DFT results

Lu5FeAg4 (P4/mmm) | MACE-MPA-0 (machine-learned potential) | volume of the conventional unit cell 219.5 Å³ | number of atoms in the cell 10